Calculated properties

cubic Ga4SiS4 [Pa-3, cubic] / DFT (r2SCAN) / electrons' distance to the next band at their edge: 0.13 eV / holes' least distance to the next band, among the states near their edge: 0.00 eV / hole mass in the lightest direction: 1.04 mₑ / hole mass in the heaviest direction: 1.04 mₑ / distance from the holes' edge to the other spin's: 0.00 eV / holes' distance to the next band at their edge: 0.00 eV